Simulation summary

HISS predicts that orthorhombic Hf2TiFe6Sn3 [Immm] has a unit cell volume of 334.7 Å³ and a number of formula units Z of 2.

optB88-vdW predicts that monoclinic Sn5GeSi3C [Cm] has a unit cell volume (20 atoms) of 520.4 Å³ and a volume per atom of 26.02 Å³.

r2SCAN+SOC predicts that hexagonal BaPdP [P63/mmc] has a unit cell volume of 146.4 Å³ and a number of atoms in the cell of 6.

r2SCAN predicts that α-Ta5Si3 [I4/mcm] has a unit-cell volume (32 atoms) of 505.3 Å³.

r2SCAN+rVV10 gives BiIrF8 [P21/m] a volume of the conventional unit cell of 286.2 Å³, a number of formula units Z of 2 and a volume per atom of 14.31 Å³.

r2SCAN gives tetragonal ThHfO4 [I41/a] a conventional cell volume (Z = 4) of 322.3 Å³ and a volume per atom of 13.43 Å³.

LDA gives triclinic C10H5FN2 [P-1] a volume of the unit cell (Z = 2) of 362.5 Å³.

PET-OMat-S (machine-learned potential) predicts that cubic TiAg [Pm-3m] has a cell volume (2 atoms) of 35.42 Å³.

Stillinger-Weber (force field) gives rhombohedral HgZn3S3Te [R3m] a unit-cell volume (hexagonal axes, 24 atoms) of 551.3 Å³.

OFR2 gives BeAu2F4 [I-42m] a cell volume V of 197.4 Å³, a number of atoms in the cell of 14 and a volume per atom of 14.10 Å³.

PBEsol gives rhombohedral Rh4Ni [R-3m] a volume of the unit cell (hexagonal axes) of 194.8 Å³ and a number of atoms in the cell of 15.

LDA predicts that corundum-type In2O3 has a cell volume V (hexagonal axes) of 376.9 Å³, a number of atoms in the cell of 30 and a volume per atom of 12.56 Å³.

r2SCAN-L predicts that orthorhombic MgHg2Cd2S5 [Imm2] has a cell volume of 506.1 Å³ and a number of formula units Z of 2.

r2SCAN gives tetragonal Hf2Pt2AlSb [P-4m2] a conventional cell volume (6 atoms) of 122.4 Å³ and a volume per atom of 20.40 Å³.

PBEsol predicts that V3Cr4Si [Pmmm] has a cell volume V of 94.33 Å³, a number of formula units Z of 1 and a volume per atom of 11.79 Å³.

r2SCAN gives monoclinic Ca2P2S6 [P21/c] a volume of the unit cell (20 atoms) of 443.8 Å³ and a volume per atom of 22.19 Å³.

PET-OMat-S (machine-learned potential) predicts that cubic TaNbCo4 [F-43m] has a unit cell volume of 303.3 Å³ and a number of formula units Z of 4.

PBE gives tetragonal VCrP [P4/nmm] a unit cell volume of 73.56 Å³, a number of formula units Z of 2 and a volume per atom of 12.26 Å³.

r2SCAN+rVV10 gives Mg2CoBr6 [P-31m] a cell volume of 231.4 Å³ and a number of atoms in the cell of 9.

r2SCAN predicts that orthorhombic LiCu2Mn6Te9 [Imm2] has a unit cell volume of 1063 Å³ and a number of atoms in the cell of 36.

r2SCAN+U gives monoclinic PbCuAs2O7 [P21/c] a unit cell volume of 612.5 Å³ and a number of formula units Z of 4.

HSE06 predicts that orthorhombic LiGaSSe [I212121] has a cell volume of 345.8 Å³, a number of formula units Z of 4 and a volume per atom of 21.61 Å³.

r2SCAN predicts that tetragonal PdPt8 [I4/mmm] has a unit cell volume of 274.7 Å³, a number of formula units Z of 2 and a volume per atom of 15.26 Å³.

PBEsol gives rhombohedral BiAlO3 [R3m] a volume of the conventional unit cell (hexagonal axes, Z = 3) of 166.5 Å³ and a volume per atom of 11.10 Å³.